TlBaMnCl5 (C2/c) by r²SCAN+U+rVV10 => field gradient Vzz (Mn) 1.53 ×10²¹ V/m², field gradient's asymmetry (Mn) 0.43, quadrupole coupling size (Mn) 12.2 MHz, highest NQR line (Mn) 3.54 MHz
tetragonal SnMoNb14 (P4/mmm) by r2SCAN => elastic constant (C11) 252 GPa, elastic constant (C12) 137 GPa, elastic constant (C13) 136 GPa, elastic constant (C33) 255 GPa, elastic constant (C44) 17.7 GPa, elastic constant (C66) 9.2 GPa
cubic NiCr4InSe8 (F-43m) by BEEF-vdW (remark: doubtful) => density of states within about 0.4 eV of the Fermi level 0.399 states/eV per atom, spin polarisation near the Fermi level 78.42 %, largest spin moment on one atom 3.027 μB
trigonal Ba3P2S8 (P-3m1) by GW (G0W0 from r²SCAN) => calculated least direct gap 3.73 eV, quasiparticle weight at valence top 0.78, quasiparticle weight at conduction bottom 0.81, calculated band gap with spin-orbit coupling 3.73 eV, calculated least direct gap with spin-orbit coupling 3.73 eV